Calculated properties

We ran r2SCAN+rVV10 on Ca2RhSb2 [C2/m] and found that its states at the Fermi level per eV per atom of its element (Ca 3d) is 0.29, its states at the Fermi level per eV per atom of its element (Rh 4d) is 0.68, its states at the Fermi level per eV per atom of its element (Sb 5s) is 0.025 and its states at the Fermi level per eV per atom of its element (Sb 5p) is 0.36.
We ran r2SCAN+rVV10 on Ba2PdAg3Bi4 [P-4m2] and found that its states at the Fermi level per eV per atom of its element (Ba 5d) is 0.37, its states at the Fermi level per eV per atom of its element (Pd 4d) is 0.51, its states at the Fermi level per eV per atom of its element (Ag 4d) is 0.084, its states at the Fermi level per eV per atom of its element (Bi 6s) is 0.032 and its states at the Fermi level per eV per atom of its element (Bi 6p) is 0.62.
When TaW3Mo8 [Immm, #71] is calculated with r2SCAN meta-GGA, the states at the Fermi level per eV per atom of its element (Ta 5d) is 0.34, the states at the Fermi level per eV per atom of its element (W 5d) is 0.39 and the states at the Fermi level per eV per atom of its element (Mo 4d) is 0.42.
We ran r2SCAN meta-GGA on CaCu8Zn4 [I4/mmm] and found that its states at the Fermi level per eV per atom of its element (Ca 3d) is 0.45, its states at the Fermi level per eV per atom of its element (Cu 3d) is 0.089 and its states at the Fermi level per eV per atom of its element (Zn 3d) is 0.009.
We ran r2SCAN meta-GGA on PtCu6Ga2 [C2/c, #15] and found that its states at the Fermi level per eV per atom of its element (Pt 5d) is 0.24, its states at the Fermi level per eV per atom of its element (Cu 3d) is 0.10, its states at the Fermi level per eV per atom of its element (Ga 4s) is 0.11 and its states at the Fermi level per eV per atom of its element (Ga 4p) is 0.35.
When MgAg3Zn [C2/c, #15] is calculated with r2SCAN meta-GGA, the states at the Fermi level per eV per atom of its element (Ag 4d) is 0.030 and the states at the Fermi level per eV per atom of its element (Zn 3d) is 0.004.
When Y2Pd5Ge2 [P4/mmm, #123] is calculated with r2SCAN meta-GGA, the states at the Fermi level per eV per atom of its element (Y 4d) is 0.38, the states at the Fermi level per eV per atom of its element (Pd 4d) is 0.20, the states at the Fermi level per eV per atom of its element (Ge 4s) is 0.013 and the states at the Fermi level per eV per atom of its element (Ge 4p) is 0.40.
When Sc2NiGe3 [Cm, #8] is calculated with r2SCAN meta-GGA, the states at the Fermi level per eV per atom of its element (Sc 3d) is 0.92, the states at the Fermi level per eV per atom of its element (Ni 3d) is 0.53, the states at the Fermi level per eV per atom of its element (Ge 4s) is 0.046 and the states at the Fermi level per eV per atom of its element (Ge 4p) is 0.31.
We ran r2SCAN meta-GGA on PrNi2Sb2 [I4/mmm, #139] and found that its states at the Fermi level per eV per atom of its element (Pr 5d) is 0.46, its states at the Fermi level per eV per atom of its element (Ni 3d) is 0.38, its states at the Fermi level per eV per atom of its element (Sb 5s) is 0.020 and its states at the Fermi level per eV per atom of its element (Sb 5p) is 0.20.
When Zr2Co3Ge [R-3m, #166] is calculated with r2SCAN meta-GGA, the states at the Fermi level per eV per atom of its element (Zr 4d) is 0.53, the states at the Fermi level per eV per atom of its element (Co 3d) is 0.67, the states at the Fermi level per eV per atom of its element (Ge 4s) is 0.051 and the states at the Fermi level per eV per atom of its element (Ge 4p) is 0.18.
When Hf4TiN5 [I4/m, #87] is calculated with r2SCAN meta-GGA, the states at the Fermi level per eV per atom of its element (Hf 5d) is 0.36, the states at the Fermi level per eV per atom of its element (Ti 3d) is 1.03 and the states at the Fermi level per eV per atom of its element (N 2p) is 0.090.
When Ti5WC6 [C2/m] is calculated with r2SCAN meta-GGA, the states at the Fermi level per eV per atom of its element (Ti 3d) is 0.36, the states at the Fermi level per eV per atom of its element (W 5d) is 0.63 and the states at the Fermi level per eV per atom of its element (C 2p) is 0.15.
We ran r2SCAN+rVV10 on BaRhPdBi2 [P21/m, #11] and found that its states at the Fermi level per eV per atom of its element (Ba 5d) is 0.49, its states at the Fermi level per eV per atom of its element (Rh 4d) is 0.74, its states at the Fermi level per eV per atom of its element (Pd 4d) is 0.36, its states at the Fermi level per eV per atom of its element (Bi 6s) is 0.056 and its states at the Fermi level per eV per atom of its element (Bi 6p) is 0.57.
When La10Si3Sb3 [P-62m, #189] is calculated with r2SCAN meta-GGA, the states at the Fermi level per eV per atom of its element (La 5d) is 0.90, the states at the Fermi level per eV per atom of its element (La 4f) is 0.075, the states at the Fermi level per eV per atom of its element (Si 3p) is 0.15, the states at the Fermi level per eV per atom of its element (Sb 5s) is 0.010 and the states at the Fermi level per eV per atom of its element (Sb 5p) is 0.093.
We ran r2SCAN meta-GGA on SrLa4Zn5 [P4/mmm, #123] and found that its states at the Fermi level per eV per atom of its element (Sr 4d) is 0.63, its states at the Fermi level per eV per atom of its element (La 5d) is 1.21, its states at the Fermi level per eV per atom of its element (La 4f) is 0.13 and its states at the Fermi level per eV per atom of its element (Zn 3d) is 0.013.
We ran r2SCAN+rVV10 on Pr3PtI3 [I4132] and found that its states at the Fermi level per eV per atom of its element (Pr 5d) is 1.01, its states at the Fermi level per eV per atom of its element (Pt 5d) is 0.097 and its states at the Fermi level per eV per atom of its element (I 5p) is 0.040.
We ran r2SCAN meta-GGA on PdCuAu5 [Cmmm] and found that its states at the Fermi level per eV per atom of its element (Pd 4d) is 0.38, its states at the Fermi level per eV per atom of its element (Cu 3d) is 0.074 and its states at the Fermi level per eV per atom of its element (Au 5d) is 0.10.
We ran r2SCAN meta-GGA on YH3 [Fm-3m, #225] and found that its states at the Fermi level per eV per atom of its element (Y 4d) is 0.25 and its states at the Fermi level per eV per atom of its element (H 1s) is 0.006.
When Ba2Sn3Sb [Fmmm, #69] is calculated with r2SCAN meta-GGA, the states at the Fermi level per eV per atom of its element (Ba 5d) is 0.28, the states at the Fermi level per eV per atom of its element (Sn 5s) is 0.097, the states at the Fermi level per eV per atom of its element (Sn 5p) is 0.40, the states at the Fermi level per eV per atom of its element (Sb 5s) is 0.085 and the states at the Fermi level per eV per atom of its element (Sb 5p) is 0.26.
We ran r2SCAN meta-GGA on HfZr2In [P4/mmm, #123] and found that its states at the Fermi level per eV per atom of its element (Hf 5d) is 0.56, its states at the Fermi level per eV per atom of its element (Zr 4d) is 1.06, its states at the Fermi level per eV per atom of its element (In 5s) is 0.059 and its states at the Fermi level per eV per atom of its element (In 5p) is 0.43.
We ran r2SCAN meta-GGA on Nb10Ge6S [P-31m, #162] and found that its states at the Fermi level per eV per atom of its element (Nb 4d) is 0.68, its states at the Fermi level per eV per atom of its element (Ge 4s) is 0.009, its states at the Fermi level per eV per atom of its element (Ge 4p) is 0.076 and its states at the Fermi level per eV per atom of its element (S 3p) is 0.080.
We ran r2SCAN meta-GGA on BaPt2Sn2 [P4/nmm, #129] and found that its states at the Fermi level per eV per atom of its element (Ba 5d) is 0.49, its states at the Fermi level per eV per atom of its element (Pt 5d) is 0.27, its states at the Fermi level per eV per atom of its element (Sn 5s) is 0.044 and its states at the Fermi level per eV per atom of its element (Sn 5p) is 0.52.
We ran r2SCAN meta-GGA on Y2RhZn16 [R3m, #160] and found that its states at the Fermi level per eV per atom of its element (Y 4d) is 1.20, its states at the Fermi level per eV per atom of its element (Rh 4d) is 0.64 and its states at the Fermi level per eV per atom of its element (Zn 3d) is 0.010.
When Ca3RhSi3 [Cmcm] is calculated with r2SCAN meta-GGA, the states at the Fermi level per eV per atom of its element (Ca 3d) is 0.30, the states at the Fermi level per eV per atom of its element (Rh 4d) is 0.68 and the states at the Fermi level per eV per atom of its element (Si 3p) is 0.46.